Eu2Sn3O8 (space group C2/m) by r²SCAN → mean Bader charge (Eu) 1.73 e, mean Bader charge (Sn) 2.45 e, mean Bader charge (O) -1.35 e
CuAu-I ordered In0.5Ga0.5As (space group P-4m2), [001] axis strained uniaxially by +2% by r²SCAN (remark: doubtful: the differences between the cells may be largely numerical noise or rounding; without LO-TO splitting) → highest zone-center phonon frequency 242 cm⁻¹